Calculated properties

| Compound | Symmetry | Theory | Result |
|---|---|---|---|
| PbGa2CdAs4 | No. 121 | MACE-MPA-0 (machine-learned potential) | cell volume V (16 atoms) 437.5 Å³ |
| Sc2OsGa | P4/mmm | r2SCAN | cell volume V (4 atoms) 70.28 Å³ |
| BaPd2SnS4 | I-42m | r2SCAN | cell volume V 366.2 Å³; number of atoms in the cell 16 |
| Sc2Mg3 | No. 166 | r²SCAN+SOC | cell volume V (hexagonal axes) 356.2 Å³; number of formula units Z 3 |
| La2Co2In | Cmmm | r2SCAN | cell volume V 240.4 Å³; number of atoms in the cell 10; volume per atom 24.04 Å³ |
| Zr2CaSrO6 | No. 146 | PBEsol | cell volume V (hexagonal axes) 403.2 Å³; number of atoms in the cell 30 |
| In14CoMn6Tm9 | No. 225 | PBE | cell volume V 2774 Å³; number of atoms in the cell 120; volume per atom 23.12 Å³ |
| ScAsTe3 | No. 12 | r²SCAN+rVV10 | cell volume V (Z = 4) 597.8 Å³ |
| TiPdNiIn | F-43m | r²SCAN+rVV10 | cell volume V 241.6 Å³; number of formula units Z 4 |
| CaCu4Pt | P-6m2 | r2SCAN | cell volume V (6 atoms) 92.53 Å³ |
| cubic scandium(III) oxide | No. 206 | B3LYP | cell volume V (80 atoms) 968.8 Å³; volume per atom 12.11 Å³ |
| Zr2YN3 | No. 164 | vdW-DF3-opt2 | cell volume V 76.33 Å³; number of atoms in the cell 6 |
| GeSiB5 | C2 | r2SCAN | cell volume V 301.0 Å³; number of formula units Z 4; volume per atom 10.75 Å³ |
| Al4La | No. 139 | r2SCAN | cell volume V (10 atoms) 211.5 Å³; volume per atom 21.15 Å³ |
| Pd6Ge2Si | No. 189 | rMS-RPBEl | cell volume V 131.3 Å³; number of atoms in the cell 9; volume per atom 14.59 Å³ |
| MgLaYO4 | I4mm | PBEsol | cell volume V 176.0 Å³; number of formula units Z 2 |